Calculated properties

Within PBEsol, ordered WSe1.25S0.75 [#8] (remark: doubtful) is found to have a mean electron mass of 0.49 electron masses.

SrLa2TeO7 [#14] was studied in r²SCAN shifted to the HSE06 gap, where its refractive index at 589 nm (at 5° from a) equals 1.98, its refractive index at 589 nm (along b) equals 1.98 and its refractive index at 589 nm (nearly perpendicular to the ab plane) equals 1.99.

The (110) surface plane of MgHfZrPd [#99] (11.5 Å thick film) was studied in HISS, where its computed band gap equals 0.00 eV.

Within r2SCAN, the (2-1-12) surface plane of SrZrTeO6 [#149] is found to have a surface energy of 0.98 J/m².